Simulation summary

* GdMoO4Br (P-1, #2): DFT-r2SCAN (remark: the magnetic order is undecided) total magnetic moment 0.00 μB per formula unit
* Ni2Pd7 intermetallic (Fmmm, #69): r²SCAN+rVV10 (remark: another spin order may be lower) total magnetic moment 4.34 μB per formula unit